| compound | space group | system | method | remark | result |
|---|---|---|---|---|---|
| TbBi2O4Br | P4/mmm | Tb vacancy | DD-RSH-CAM | further charges may be stable; 4f levels left out | charge-state transition level (0/3−) referenced to the VBM 1.25 eV; charge-state transition level (0/3−) under the CBM 1.59 eV |
| Ca2P2Se6 | No. 14 | positive charge carriers (holes) | r2SCAN+SOC | - | absolute Seebeck coefficient S(T = 900 K) at doping level N = 1e+18 cm⁻³ 777 μV K⁻¹; absolute Seebeck coefficient S(T = 900 K) at doping level N = 1e+19 cm⁻³ 579 μV K⁻¹; absolute Seebeck coefficient S(T = 900 K) at doping level N = 1e+20 cm⁻³ 380 μV K⁻¹; absolute Seebeck coefficient S(T = 900 K) at doping level N = 1e+21 cm⁻³ 181 μV K⁻¹ |